Formula	Symmetry	System	Method	Remark	Result	experiment
4H-Ge	P6$_{3}$/mmc, No. 194	free holes	r2SCAN+SOC	The undoped crystal's own electrons and holes change the coefficient by 10 μV/K or more up to 10¹⁸ per cm³ at 300 K, up to 10¹⁹ at 600 K and up to 10²⁰ at 900 K, and the second set's often at heavier doping and lower temperature too. Those values, of which some even have their sign reversed, hang on the gap, and on giving electrons and holes the same relaxation time. r2SCAN usually makes a gap too narrow	peak τ-scaled power factor σS²/τ at 300 K 3.5 ×10¹⁰ W/(m K² s); peak τ-scaled power factor σS²/τ at 600 K 12 ×10¹⁰ W/(m K² s); peak τ-scaled power factor σS²/τ at 900 K 24 ×10¹⁰ W/(m K² s)	-
Rb$_{2}$Hf$_{3}$OF$_{12}$	R-3m, No. 166	-	r²SCAN	-	elastic constant C$_{11}$ 173 GPa; elastic constant C$_{12}$ 63.2 GPa; elastic constant C$_{13}$ 25.8 GPa; elastic constant C$_{33}$ 77.5 GPa; elastic constant C$_{44}$ 23.4 GPa; elastic constant C$_{14}$ -1.1 GPa	-
USnSe$_{3}$	P2$_{1}$/m, No. 11	-	r2SCAN+rVV10 shifted to the HSE06 gap	-	zero-frequency electronic refractive index 3.47; electronic part of the relative permittivity (ε$_{el}$) 12.0; optical constant n at 589 nm 3.66; long-wavelength birefringence 0.390; birefringence Δn at 589 nm 0.499; direct-transition absorption onset at α = 1 × 10⁴ cm⁻¹ 1.18 eV	-
C$_{4}$H$_{6}$CoO$_{6}$	P2$_{1}$/c, No. 14	-	r2SCAN+U+rVV10	-	magnetization M 0.00 μB/atom	-
h-YInO$_{3}$	-	(11-20) surface plane	PET-MAD, on structures that it relaxed and DFT didn't	on (11−20), O nearest to In, H to O	dissociation barrier of adsorbed H$_{2}$O (MLIP, on MLIP-relaxed structures) 0.29 eV; transition-state energy for H$_{2}$O dissociation (MLIP energies and geometries) -0.81 eV	-
K4BeAsP	R3m	-	PET-OMAD-S (machine-learned potential)	-	lowest ω$_{opt}$(Γ) (< 0 if imaginary) 42.01 cm-1	-
BaCr$_{2}$As$_{2}$	I4/mmm, No. 139	(001) surface plane, terminated by half a layer of Ba over As	r²SCAN	-	E$_{surf}$ 0.71 J/m²	-
InCrSbO6	P42nm	-	r2SCAN+U and HSE06	-	largest ω$_{LO}$ among the polar modes 785 cm-1	-
DyCuSn	P6$_{3}$/mmc, No. 194	-	r²SCAN	-	ρλ along the worst axis 45.1 ×10⁻¹⁶ Ω m²	-
Rb$_{3}$(CO$_{3}$)F	R-3c, No. 167	-	r²SCAN	-	CBM effective mass 0.53 m0	-
ZrNi$_{2}$Cu	I4/mmm, No. 139	(100) surface plane, 5.7 Å film	r2SCAN+rVV10	-	E$_{surf}$ 2.40 J/m²	-
MnO	Cm, No. 8	at 4 GPa	r²SCAN	-	length of lattice vector a 5.496 Å; b-axis length 3.369 Å; length of lattice vector c 8.330 Å; mass density 4.731 g/cc; ⟨d$_{NN}$⟩ 2.007 Å; minimum distance from O to its nearest neighbors 2.004 Å	MnO (Fm-3m) at ambient pressure: density 5.4 g/cm³ (given as specific gravity)
CaHCl$_{3}$	P2$_{1}$/c, No. 14	-	r2SCAN+rVV10	-	CBM effective mass 6.70 m0	-
AgCu$_{2}$SbSe$_{4}$	I-42m, No. 121	-	r²SCAN	-	vib. free energy (50 K) 22 meV/atom; vib. free energy (100 K) 15 meV/atom; vib. free energy (200 K) -12 meV/atom; vib. free energy (298 K) -50 meV/atom; vib. free energy (600 K) -212 meV/atom; vib. free energy (1000 K) -486 meV/atom	-
Li$_{2}$Bi(CO$_{3}$)(PO$_{4}$)	P2$_{1}$, No. 4	-	r²SCAN	-	3p orbital population per P atom (occupied states) 1.1; phosphorus 3p band centre (filled states only, valence band top at zero) -5.20 eV; 2p orbital population per O atom (occupied states) 5.0; oxygen 2p band centre (filled states only, valence band top at zero) -2.98 eV	-
K$_{2}$CdHfTe$_{4}$	P2/m, No. 10	-	r2SCAN+rVV10	-	electric field gradient (EFG) V$_{zz}$ at cadmium nuclei 8.45 ×10²¹ V/m²; asymmetry parameter of the electric field gradient at Cd 0.03; electric field gradient (EFG) V$_{zz}$ at hafnium nuclei -6.04 ×10²¹ V/m²; asymmetry parameter of the electric field gradient at Hf 0.38; magnitude of the Hf quadrupole coupling constant 492 MHz; highest nuclear quadrupole resonance frequency of hafnium 104 MHz	-